Simulation summary

Sr3CaCoO6 (R-3c) was studied in r2SCAN+U, where its effective density of valence states at 300 K equals 6.9e+19 per cm³, its distance to the next valence band of its spin equals 0.16 eV and its distance to the valence top of the other spin equals 0.22 eV.
Within DFT (r2SCAN), IrRbIO6 (P312) is found to have an effective density of valence states at 300 K of 1e+20 per cm³, a distance to the next valence band of its spin of 0.45 eV and a distance to the valence top of the other spin of 0.22 eV.
Within r2SCAN+rVV10, NpCe2Cs2S6 (C2/m) is found to have an effective density of valence states at 300 K of 8.1e+20 per cm³, a distance to the next valence band of its spin of 0.00 eV and a distance to the valence top of the other spin of 1.97 eV.
Within r2SCAN+U, Tl3CrF6 (P21/c) is found to have an effective density of valence states at 300 K of 2.4e+20 per cm³, a distance to the next valence band of its spin of 0.00 eV and a distance to the valence top of the other spin of 0.83 eV.
Within r2SCAN+U, Cr2SmLaO8 (I-4m2) is found to have an effective density of valence states at 300 K of 9.9e+19 per cm³, a distance to the next valence band of its spin of 2.27 eV and a distance to the valence top of the other spin of 0.07 eV.
Within r2SCAN+rVV10, NpSb2O6 (C2/m) is found to have an effective density of valence states at 300 K of 3.8e+19 per cm³ and a distance to the next valence band of its spin of 0.25 eV.
FeKCs2F6 double perovskite was studied in r2SCAN+U, where its effective density of valence states at 300 K equals 1.6e+21 per cm³, its distance to the next valence band of its spin equals 0.00 eV and its distance to the valence top of the other spin equals 0.91 eV.
Within r2SCAN+rVV10, RaCmCl5 (C2/c) is found to have an effective density of valence states at 300 K of 3.2e+19 per cm³, a distance to the next valence band of its spin of 0.29 eV and a distance to the valence top of the other spin of 0.21 eV.
NpMnCd2O6 (R-3) was studied in r2SCAN+U, where its effective density of valence states at 300 K equals 7e+19 per cm³, its distance to the next valence band of its spin equals 0.34 eV and its distance to the valence top of the other spin equals 1.65 eV.
Within r2SCAN+U, Mn2La3Sb3O14 (R-3m) is found to have an effective density of valence states at 300 K of 5.8e+20 per cm³, a distance to the next valence band of its spin of 0.00 eV and a distance to the valence top of the other spin of 0.70 eV.
Within r2SCAN+rVV10, C3H4EuN4O3 (P21/c) is found to have an effective density of valence states at 300 K of 2.8e+21 per cm³ and a distance to the next valence band of its spin of 0.00 eV.
AuMnCs2Cl6 (I4/mmm) was studied in r2SCAN+U+rVV10, where its effective density of valence states at 300 K equals 2.7e+19 per cm³, its distance to the next valence band of its spin equals 1.19 eV and its distance to the valence top of the other spin equals 0.12 eV.
Within r2SCAN+U, Dy2CoS2O14Te2 (P-1) is found to have an effective density of valence states at 300 K of 5.2e+20 per cm³, a distance to the next valence band of its spin of 0.07 eV and a distance to the valence top of the other spin of 0.04 eV.
HfNp3K3S8 (R-3m) was studied in r2SCAN+rVV10, where its effective density of valence states at 300 K equals 5.7e+19 per cm³, its distance to the next valence band of its spin equals 0.00 eV and its distance to the valence top of the other spin equals 2.16 eV.
Within r2SCAN+U, SrMnS2O8 (R-3) is found to have an effective density of valence states at 300 K of 3.8e+20 per cm³, a distance to the next valence band of its spin of 0.12 eV and a distance to the valence top of the other spin of 1.33 eV.
Within r2SCAN+rVV10, UCe2Na3Se6 (C2/m) is found to have an effective density of valence states at 300 K of 1.1e+21 per cm³, a distance to the next valence band of its spin of 0.00 eV and a distance to the valence top of the other spin of 1.97 eV.
VW3(PO4)6 (P1) was studied in r2SCAN+U, where its effective density of valence states at 300 K equals 7.8e+20 per cm³, its distance to the next valence band of its spin equals 0.01 eV and its distance to the valence top of the other spin equals 2.04 eV.
V4Pb3O3F19 (Cc) was studied in r2SCAN+U, where its effective density of valence states at 300 K equals 8.1e+20 per cm³, its distance to the next valence band of its spin equals 0.00 eV and its distance to the valence top of the other spin equals 1.77 eV.
vanadium(III) oxyfluoride (VOF) (Pnma) was studied in r2SCAN+U, where its effective density of valence states at 300 K equals 2.5e+20 per cm³, its distance to the next valence band of its spin equals 0.00 eV and its distance to the valence top of the other spin equals 2.22 eV.
Within DFT (r2SCAN), Np3YLi4Se8 (R-3m) is found to have an effective density of valence states at 300 K of 1e+20 per cm³, a distance to the next valence band of its spin of 0.00 eV and a distance to the valence top of the other spin of 1.51 eV.
TiIn2RbBr6 (P-1) was studied in r2SCAN+U+rVV10, where its effective density of valence states at 300 K equals 3.9e+19 per cm³, its distance to the next valence band of its spin equals 0.65 eV and its distance to the valence top of the other spin equals 0.60 eV.
Within DFT (r2SCAN), PuY3Rb4O8 (R-3m) is found to have an effective density of valence states at 300 K of 4.2e+20 per cm³ and a distance to the next valence band of its spin of 0.09 eV.